1. Ag₂AlSn₃Ge₃ (Imma, #74): r2SCAN conventional cell volume 904.3 Å³, number of formula units Z 4
2. ZrPd2In (Fm-3m): HSE12 conventional cell volume 283.6 Å³, number of formula units Z 4
3. CsYS₂ (R-3m, #166): PET-MAD-S 1.6 (machine-learned potential) conventional cell volume (hexagonal axes, Z = 3) 349.5 Å³
4. KLi5Nb6O12 (P31m): r2SCAN conventional cell volume 491.5 Å³, number of formula units Z 2
5. Cu₂WS₂Se₂ (Fmm2, #42): PBE+D3(BJ) conventional cell volume 606.1 Å³, number of formula units Z 4, volume per atom 21.65 Å³
6. TlSbTe2 (R3m): HSE06 conventional cell volume (hexagonal axes, 12 atoms) 412.1 Å³
7. ordered Ga₁.₅Al₀.₅NP (Cm, #8): HSE06 conventional cell volume (16 atoms) 243.8 Å³
8. Ba₄PtO₆ (R-3c, #167): r2SCAN+rVV10 conventional cell volume (hexagonal axes, 66 atoms) 1136 Å³
9. Ti₂V₃Ni (R-3m, #166): r2SCAN+rVV10 conventional cell volume (hexagonal axes) 251.5 Å³, number of formula units Z 3, volume per atom 13.97 Å³
10. Na₃Y₃HfSe₈ (R-3m, #166): r2SCAN+rVV10 conventional cell volume (hexagonal axes, Z = 3) 1176 Å³, volume per atom 26.14 Å³
11. TaSiC₂ (P3m1, #156): PET-MAD-S 1.6 (machine-learned potential) conventional cell volume (Z = 5) 245.1 Å³
12. NiRhPt₄Al₆ (I4/mmm, #139): r2SCAN conventional cell volume 335.6 Å³, number of formula units Z 2